Computed values

| Compound | Symmetry | System | Method | Remark | Result |
|---|---|---|---|---|---|
| 1L-PtS2/1L-WSe2 | - | - | r2SCAN+rVV10 | - | interlayer adhesion energy 16.0 meV/Å^2; interface spacing 3.45 Å; interface dipole 0.0727 eV |
| Cd3HgS3Se | Pm | - | DFT (r2SCAN) | - | cell volume per atom 26 Å³ per atom |
| LiAuTe2 | P3m1 | - | DFT (PBEsol) | - | lowest ω_opt(Γ) (< 0 if imaginary) 35.52 cm-1 |
| AlB4N5 | I-4m2 | - | DFT (PBEsol) | - | Debye characteristic temperature from elastic data 1527 K |
| Pt5Ag2ZnB2 | P4/mbm | - | DFT (r2SCAN) | - | B-site V_zz 0.70 ×10²¹ V/m²; EFG asymmetry parameter η at the B site 0.90; B NQCC (absolute value) 0.685 MHz; B NQR frequency ν_NQR (highest line) 0.386 MHz |
| Mg3V2O8 | R-3m | O vacancy defect, Wyckoff site 18h, x = 0.15, y = 0.85, z = 0.58 | hybrid DFT (HSE06) | further charges may be stable | (+/0) thermodynamic transition level above the valence band edge 3.74 eV; (+/0) thermodynamic transition level below the conduction band edge 1.23 eV |
| Li2PtIn | F-43m | wavelength: 532, thickness: 10 | PBEsol, for the best-conducting or the mean polarisation | above a zero of ε1 at 3.93 eV that is too damped to count | energy ħω_pl of the lowest plasma resonance (highest-conductivity or mean polarisation) 12.31 eV |
| In3GaPSb3 | Pm | - | SevenNet-l3i5 (machine-learned potential) | - | G_H 16.34 GPa; polycrystalline Young's modulus (Hill) 43.24 GPa; Poisson's ratio (Voigt–Reuss–Hill average) 0.323; Vickers hardness (empirical model) 2.467 GPa; longitudinal sound velocity v_l (polycrystalline) 3.466 km s⁻¹; isotropic aggregate V_S 1.771 km s⁻¹ |
| Ba2BiInS5 | Cmc21 | geometry optimized at the r²SCAN+rVV10 level | G0W0 from PBE | - | calculated smallest valence-to-conduction band separation at the same k-point 2.84 eV |
| Ta6Si2O9N2 | P-3m1 | - | DFT (r2SCAN) | - | magnetic moment per atom 0.0 μB/atom |
| Cu3MgCo4O12 | Im-3 | - | r2SCAN+U | - | cell volume per atom 9 Å³ per atom |
| MnO2 | R-3m | - | r2SCAN+U+rVV10 | - | mean net atomic charge of Mn from Bader analysis 1.99 e; mean net atomic charge of O from Bader analysis -1.00 e |
| Ba3VO6 | Cmc21 | - | DFT (r2SCAN) | - | bulk modulus B 51 GPa |
| Ba2PdAg3Bi4 | P-4m2 | - | r2SCAN+rVV10 | - | Bi 6s electron count per atom (filled states) 1.8; barycentre of the filled part of the Bi 6s band referenced to the Fermi energy -11.09 eV; Bi 6p electron count per atom (filled states) 3.9; barycentre of the filled part of the Bi 6p band referenced to the Fermi energy -2.69 eV |
| CsAg2I2Cl | Cmcm | - | r2SCAN+rVV10 | - | I-site V_zz 30.9 ×10²¹ V/m²; EFG asymmetry parameter η at the I site 0.69; I NQCC (absolute value) 514 MHz; I NQR frequency ν_NQR (highest line) 143 MHz; Cl-site V_zz 3.83 ×10²¹ V/m²; EFG asymmetry parameter η at the Cl site 0.42 |
| In3Te | P63/mmc | - | r2SCAN+rVV10 | - | L* value 86; CIELAB a* 0.00; yellowness (b*) 0.00; CIE 1976 a,b chroma 0.00 |
| Rb2LiIrCl6 | I4/m | - | DFT (PBEsol) | - | cell volume per atom 24 Å³ per atom |
| C12H19N3O4 | Pc | - | r2SCAN+rVV10 | - | distance between the nearest hydrogen and nitrogen atoms 1.02 Å; distance between the nearest carbon and hydrogen atoms 1.08 Å; distance between the nearest oxygen and nitrogen atoms 1.24 Å; distance between the nearest carbon and oxygen atoms 1.26 Å; distance between the nearest carbon and nitrogen atoms 1.35 Å |
| LiFe2F6 | P42nm | (110) surface, ending in 3 F over Li2Fe4F6, from the bulk band edges | r2SCAN+U | - | surface electron affinity χ 5.1 eV |
| Ag2SnSTe2 | Cmc21 | - | hybrid DFT (HSE06) | - | calculated band-gap energy 0.6 eV |
| TiS2 | P63mc | biaxial ε_∥ = +2.4%, (0001) plane | r2SCAN+D3(BJ) | - | lowest ω_opt(Γ) (< 0 if imaginary) 28.64 cm-1 |
| Sc3InS6 | R3 | - | DFT (r2SCAN) | - | C11 132 GPa; C12 66.8 GPa; C13 61.8 GPa; C33 130 GPa; C44 37.1 GPa; C14 -1.8 GPa |
| Y2Rh3ZnSi4 | P-4m2 | - | DFT (r2SCAN) | - | real part of the dielectric constant at a wavelength of 633 nm -4.8; ε_2 at 633 nm 11 |
| InGeAsS | P3m1 | - | r2SCAN+rVV10 | - | Ge NQCC (absolute value) 12.6 MHz; Ge NQR frequency ν_NQR (highest line) 2.10 MHz; As-site V_zz -11.2 ×10²¹ V/m²; EFG asymmetry parameter η at the As site 0.00; As NQCC (absolute value) 84.5 MHz; As NQR frequency ν_NQR (highest line) 42.3 MHz |